DFT results

Sn9Si [R3m] by DFT-r2SCAN → unit cell volume (hexagonal axes) 1011 Å³, number of atoms in the cell 30, volume per atom 33.71 Å³
HfZr2Rh6Ga3 [Immm] by PET-MAD-S 1.6 (machine-learned potential) → volume of the conventional unit cell (24 atoms) 373.3 Å³
PbGd2Se4 [I-42d] by DFT-r2SCAN → conventional cell volume 711.2 Å³, number of formula units Z 4, volume per atom 25.40 Å³
Y2SnS [I41/amd] by r2SCAN+D3(BJ) → conventional cell volume 408.9 Å³, number of formula units Z 4
RhPtAgAl [F-43m] by PET-MAD-S 1.6 (machine-learned potential) → volume of the conventional unit cell (16 atoms) 242.2 Å³, volume per atom 15.14 Å³
TiIrCo4 [F-43m] by DFT-PBEsol → conventional cell volume (24 atoms) 282.1 Å³
CaYMgGa [F-43m] by DFT-r2SCAN → cell volume 406.9 Å³, number of formula units Z 4
CsV2O5 [Pna21] by r2SCAN+U → unit-cell volume 1003 Å³, number of atoms in the cell 64